{"formula": "D03 Co3Fe", "xc": "r²SCAN, quasi-harmonic to first order", "average linear CTE at 300 K (r2SCAN) [ppm/K]": 8.67, "mean αL (r²SCAN, 300–1000 K) [ppm/K]": 9.4, "mode-averaged Grüneisen parameter at 300 K calculated with the r²SCAN functional": 1.48, "isochoric temperature derivative of pressure at 300 K from r2SCAN [MPa/K]": 5.15}